crystal	symmetry	theory	remark	total spin moment [μB per formula unit]
tetragonal Ca5AsS4	I4/m	r2SCAN+rVV10	-	0.99
tetragonal KGdCu2F8	I422	r²SCAN	-	0.00
triclinic NpSe2BrCl	P-1	r2SCAN+rVV10	-	0.00
tetragonal Zn2SiO4	I-42m	r²SCAN	-	0.00
monoclinic Sr2VCl6	P21/c	r2SCAN+U	the magnetic order is undecided	3.00
rhombohedral Ni2InVO6	R3	r²SCAN	-	0.00
trigonal KNaCaO2	P-3m1	r2SCAN+rVV10	-	0.00
rhombohedral Bi2CoFeO6	R3	vdW-DF-cx	other calculations of this phase find no net moment	4.99
tetragonal Mn2HF3	P42/m	r²SCAN	-	0.00
ThZrO4	P-4m2	r²SCAN	-	0.00
orthorhombic Y4Ni13C4	Cmmm	r²SCAN	-	0.00
tetragonal CsCuCdSe2	I-4m2	r²SCAN	-	0.00